CuGdS$_{2}$ (110) surface (P2$_{1}$/c), film thickness 9.3 Å; HSE12s; CBM depth below vacuum 3.05 eV